First-principles data

## LuLiS₂ (R3̄m)
r2SCAN results
ion-clamped dielectric constant (r²SCAN): 5.41

## TiRb₂Br₄F₂ (I4/mmm)
r2SCAN results
ion-clamped dielectric constant (r²SCAN): 3.13